Simulation summary

At the r2SCAN level, CsRuPt3P2 (P4/nmm, tetragonal) shows an intermediate-to-minimum plasma frequency ratio of 12.7.